Calculated properties

[r2SCAN] BaSi4O9 (space group P-6c2): temperature coefficient of the valence band edge at 300 K (fixed lattice) = 0.43 meV/K, zero-point shift ΔE_VBM without lattice expansion = 393 meV, valence band edge shift at 300 K (fixed lattice) = 466 meV
[r2SCAN] ZnIr2S4 (space group Fd-3m): temperature coefficient of the valence band edge at 300 K (fixed lattice) = 0.18 meV/K, zero-point shift ΔE_VBM without lattice expansion = 32 meV, valence band edge shift at 300 K (fixed lattice) = 69 meV
[r2SCAN] Na3In(PO4)2 (space group C2/m): temperature coefficient of the valence band edge at 300 K (fixed lattice) = 0.64 meV/K, zero-point shift ΔE_VBM without lattice expansion = 378 meV, valence band edge shift at 300 K (fixed lattice) = 494 meV